Calculated properties

DFT-r2SCAN predicts that intermetallic Y₂Ni₂Au (No. 65) has a mean Y Bader volume of 15.2 Å³, a mean Ni Bader volume of 17.7 Å³ and a mean Au Bader volume of 29.3 Å³.
DFT-r2SCAN predicts that GeO₂ (No. 46) has a Bader partial charge averaged over Ge sites of 2.55 e and a Bader partial charge averaged over O sites of -1.28 e.